Computed values

Task: estimate the r2SCAN result for Ni5Be2H2 (I-4m2) (remark: the magnetic order is undecided).
Answer: net magnetic moment 0.00 μB per formula unit